First-principles data

compound, space group, method, result
BaYb3O4, Pm-3m, DFT-r2SCAN, conventional cell volume 126.5 Å³; number of atoms in the cell 8
Sc4In2AlN7, R3m, DFT-PBEsol, conventional cell volume (hexagonal axes) 468.5 Å³; number of atoms in the cell 42
Ca3SnI8, R-3m, r2SCAN+rVV10, conventional cell volume (hexagonal axes) 1463 Å³; number of formula units Z 3
ReMo2S3Se2Te, Cm, vdW-DF3-opt1, conventional cell volume 351.8 Å³; number of atoms in the cell 18
CdCuW2O8, P2, SevenNet-l3i5 (machine-learned potential), conventional cell volume 148.9 Å³; number of atoms in the cell 12
SnSiS4, I-4, DFT-r2SCAN, conventional cell volume 306.0 Å³; number of atoms in the cell 12
FePt5, Cmmm, EAM (force field), conventional cell volume (12 atoms) 171.3 Å³
TaPtCu, P-6m2, EAM (force field), conventional cell volume (Z = 1) 45.00 Å³
Ba7Sc7F34, C2/m, DFT-r2SCAN, conventional cell volume (Z = 2) 1550 Å³
A15 Cr3Rh, Pm-3n, MACE-MPA-0 (machine-learned potential), conventional cell volume 100.1 Å³; number of atoms in the cell 8
ScIn2N3, Cmc2_1, DFT-PBE, conventional cell volume (24 atoms) 371.4 Å³
cubic Ba2CaWO6, -, r2SCAN+U, conventional cell volume (40 atoms) 594.4 Å³